First-principles data

1. Cs3Al11O18 [P-3m1]: r2SCAN volume of the conventional unit cell (32 atoms) 395.5 Å³
2. Pd3Sr2As3 [Immm]: r2SCAN volume of the conventional unit cell 676.2 Å³, number of atoms in the cell 32, volume per atom 21.13 Å³
3. IrCoV2Si2 [P-4m2]: PBEsol volume of the conventional unit cell 169.7 Å³, number of formula units Z 2, volume per atom 14.14 Å³
4. CsTiO2 [I-42d]: r²SCAN+U volume of the conventional unit cell 305.3 Å³, number of formula units Z 4
5. CoFI [P21/m]: r²SCAN+rVV10 volume of the conventional unit cell (6 atoms) 128.4 Å³
6. Sn2GeSi3N8 [Pm]: SevenNet-0 (machine-learned potential) volume of the conventional unit cell 178.5 Å³, number of formula units Z 1, volume per atom 12.75 Å³
7. AlMg4Ir4B [C2/m]: r2SCAN volume of the conventional unit cell (20 atoms) 313.7 Å³, volume per atom 15.68 Å³
8. Ta2Nb3Mo2 [R-3m]: r2SCAN volume of the conventional unit cell (hexagonal axes, 21 atoms) 361.8 Å³
9. Ga2NiCe [Cmmm]: r2SCAN volume of the conventional unit cell (Z = 4) 303.5 Å³
10. SnPt8 [I4/mmm]: PBEsol volume of the conventional unit cell (Z = 2) 277.9 Å³
11. Zn2Hg2CdSe5 [I-4m2]: r2SCAN volume of the conventional unit cell 530.2 Å³, number of formula units Z 2
12. Ir2Sc3Ca4O4 [I4/mmm]: r2SCAN volume of the conventional unit cell (26 atoms) 402.7 Å³
13. OsV2 [P-3m1]: LDA volume of the conventional unit cell (Z = 2) 77.42 Å³
14. S8O [P-1]: rev-vdW-DF2 volume of the conventional unit cell (18 atoms) 432.5 Å³
15. Ag2Na4Se [I-42d]: r²SCAN+rVV10 volume of the conventional unit cell 687.1 Å³, number of formula units Z 4
16. CoTiGe2Si2 [R3m]: HSE06 volume of the conventional unit cell (hexagonal axes) 272.6 Å³, number of atoms in the cell 18